Computed values

1. Au1 Zn1 in R-3m, no. 166: DFT-PBEsol unit cell volume (hexagonal axes, 6 atoms) 93.60 Å³